According to DFT (r2SCAN), tetragonal NdMnGeH (space group No. 129) has a σ$_{abs}$/V for a small spherical nanoparticle in water at λ = 400–700 nm of 14 μm²/μm³ and a σ$_{abs}$/V for a small spherical nanoparticle in water at λ = 700–1350 nm of 3.6 μm²/μm³.

According to DFT (r2SCAN), a C$_{\mathrm{Si}}$-H$_{\mathrm{i}}$ pair in zincblende Si$_{0.5}$Ge$_{0.5}$ (an ordered alloy) (remark: C_Si–H_i(+1) can rearrange into a lower defect; C_Si–H_i can rearrange into a lower defect) has a charge-state transition level (+1/0) referenced to the VBM of -0.04 eV.

According to DFT (r2SCAN), the 119Sn Mössbauer spectrum of Sr2PtCu3Sn4 (space group P-4m2) has a mean isomer shift δ with respect to CaSnO$_3$ or SnO$_2$ of 1.90 mm/s.

According to HSE06 + SOC, the junction between Al$_{0.3125}$Ga$_{0.6875}$N and Al$_{0.875}$Ga$_{0.125}$N (substrate: AlN(0001)) has a band offset CBM(Al$_{0.875}$Ga$_{0.125}$N) − CBM(Al$_{0.3125}$Ga$_{0.6875}$N) of 0.794 eV, a theoretical bandgap of Al$_{0.3125}$Ga$_{0.6875}$N of 3.97 eV and a theoretical bandgap of Al$_{0.875}$Ga$_{0.125}$N of 5.33 eV.

In experiments on unstrained SeO2 (P42/mbc), the refractive index is 1.76 (at 589 nm). According to HSE06+BSE, orthorhombic SeO$_2$ (space group No. 26) (+1.5% biaxial strain in the (100) plane, other dimensions held) has a binding energy of the lowest zero-momentum exciton of 1.357 eV, a lowest bright exciton energy of 4.175 eV, a strong-absorption onset (α = 10 μm⁻¹) of 4.005 eV, a power reflection coefficient at 589 nm of 12.64 % and a n at 589 nm of 2.103.

At the DFT (r2SCAN) level, BiMgTi(PO4)3 (space group R3c) shows a hole eff. mass (ab plane) of 3.4 m_e and a hole mass parallel to the c-axis of 6.0 m_e.

At the WC level, K2LiYI6 (space group R3) shows a harmonic mean of the directional hole effective masses of 1.786 m_e.

At the DFT-PBEsol level, the (1 0 0) surface plane of tetragonal ordered Cd$_{0.6}$Zn$_{0.4}$Te (space group No. 119) (8.9 Å film) shows a conduction band minimum below the vacuum level of 3.70 eV.